Calculated properties

Calculations on LiPdF3 in Immm with r²SCAN shifted to the HSE06 gap yield a calculated onset above band gap of 1.99 eV, an onset of direct absorption at 10 per μm of 6.61 eV, a direct absorption at 589 nm of 0.00 per μm and an efficiency of an ideal solar cell 0.5 μm thick by direct absorption of 3.2 %.
Calculations on SnNpNa2Se4 in P2/m with r²SCAN+rVV10 yield a cohesive energy of 3.95 eV/atom, a density of 5.70 g/cm³ and a formation energy with spin-orbit coupling of -1.261 eV/atom.
With r²SCAN+rVV10, we obtain for CaAgSn2Se4 in P2/m a states at Fermi level with spin-orbit coupling of 0.22 per eV per atom.
With r2SCAN, we obtain for TiCrNiS4 in Imma a volume of 17.1 Å³ per atom.
With PET-MAD-S 1.6 (machine-learned potential), we obtain for SrCaY4O8 in F-43m a volume of 16.3 Å³ per atom.
Calculations on n-type carriers in VInCa2O6 in P21/c with HSE06 with spin–orbit coupling yield a Seebeck coefficient at 600 K (doping 1e+18 per cm³) of -764 μV/K, a Seebeck coefficient at 600 K (doping 1e+19 per cm³) of -566 μV/K, a Seebeck coefficient at 600 K (doping 1e+20 per cm³) of -372 μV/K and a Seebeck coefficient at 600 K (doping 1e+21 per cm³) of -200 μV/K.
Calculations on Pd8Si in I4/mmm with r2SCAN yield a field gradient Vzz (Si) of 0.36 ×10²¹ V/m² and a field gradient's asymmetry (Si) of 0.00.
With PBEsol, we obtain for Hf2InN in R-3m a density of states within about 0.2 eV of the Fermi level of 0.359 states/eV per atom, a mean Fermi velocity of 4.687 10⁵ m/s, a shear modulus (Hill average) of 84.59 GPa, a Young's modulus (Hill average) of 214.4 GPa, an elastic constant C11 of 287.5 GPa and an elastic constant C12 of 72.72 GPa.
Calculations on C10H18CdO9 in C2/c with r²SCAN+rVV10 yield an elastic constant (C11) of 21.0 GPa, an elastic constant (C12) of 10.1 GPa, an elastic constant (C13) of 9.7 GPa, an elastic constant (C22) of 41.0 GPa, an elastic constant (C23) of 13.8 GPa and an elastic constant (C33) of 35.3 GPa.
Calculations on FeCSi in C2/m (FM spin arrangement) with r2SCAN yield a density of states within about 0.4 eV of the Fermi level of 0.329 states/eV per atom, a spin polarisation near the Fermi level of 14.45 % and a largest spin moment on one atom of 0.837 μB.
With r²SCAN+rVV10, we obtain for CdCuCsS2 in Cmme a hole mass (along a) of 1.5 m_e, a hole mass (along b) of 1.6 m_e and a hole mass (along c) of 2.7 m_e.
Calculations on n-type carriers in AgSrP in P63/mmc with HSE06 with spin–orbit coupling yield a Seebeck coefficient at 600 K (doping 1e+18 per cm³) of -714 μV/K, a Seebeck coefficient at 600 K (doping 1e+19 per cm³) of -517 μV/K, a Seebeck coefficient at 600 K (doping 1e+20 per cm³) of -327 μV/K and a Seebeck coefficient at 600 K (doping 1e+21 per cm³) of -157 μV/K.
With r²SCAN+U, we obtain for the CoB2S4O16 (10-2) surface in P21/c (terminated by half a plane of O, with half a plane of O and S beneath, from the bulk band edges) a surface ionization energy of 9.15 eV.
Calculations on C20H12ClO2PS in P-1 with r²SCAN+rVV10 yield a field gradient Vzz (Cl) of 22.3 ×10²¹ V/m², a field gradient's asymmetry (Cl) of 0.08, a quadrupole coupling size (Cl) of 44.1 MHz and a highest NQR line (Cl) of 22.1 MHz.
Calculations on PtPdNi2 in P4/mmm with r²SCAN with spin–orbit coupling yield a magnetic anisotropy constant of -4.26 MJ/m³ and a spin magnetisation of 0.57 T.
Calculations on ErSCl in Pmmn (at 600 K) with r²SCAN+rVV10 yield a cubic forces at classical thermal displacements percent of harmonic of 27, a four phonon percent of heat carrying phonons scattering of 28 and a tunnelling percent of conductivity of 5.
With r²SCAN+rVV10, we obtain for C8H18BBr2NO2 in P-1 a bulk over shear modulus of 1.87, a longitudinal sound speed of 3.06 km/s, a transverse sound speed of 1.71 km/s, a mean sound speed of 1.90 km/s, a Debye temperature of 267 K and a minimum lattice thermal conductivity of 0.80 W/(m K).
With r2SCAN, we obtain for CaBaGe in P4/nmm (absolute temperature 600 K) a frequency below which heat is carried in 100 nm grains (50%) of 67 cm-1 and a frequency below which heat is carried in 100 nm grains (90%) of 184 cm-1.
Calculations on CdPt2LiH in P4/mmm with r2SCAN yield a unscreened plasma energy of free electrons of 6.84 eV, a plasmonic quality −ε1/ε2 at 633 nm of 0.01, a sunlight absorbed by an opaque piece of 37 %, a daylight through a 10 nm film of 31 %, a width of hyperbolic range of 0.00 eV and a mean interband ε2 from 800 to 2500 nm of 9.1.
Calculations on the IrInO4 (11-1) surface in P21/c with r2SCAN yield a surface energy of 1.10 J/m².
Calculations on In4HfMg2 in Cmmm with r2SCAN yield a formation energy of -0.14 eV per atom.
Calculations on tetragonal barium metaplumbate with HSE06 yield a calculated least direct gap of 0.34 eV, a calculated band gap with spin-orbit coupling of 0.32 eV and a calculated least direct gap with spin-orbit coupling of 0.32 eV.
Calculations on Ga vacancy in luzonite-type In3GaAs4 in P-43m with r²SCAN+rVV10 with HSE06 band edges (remark: further charges may be stable) yield a transition level above valence band (+1/-3) of 0.53 eV and a transition level below conduction band (+1/-3) of 0.05 eV.
With r2SCAN, we obtain for monoclinic Cr3Se4 a states at the Fermi level per eV per atom of its element (Cr 3d) of 0.37 and a states at the Fermi level per eV per atom of its element (Se 4p) of 0.14.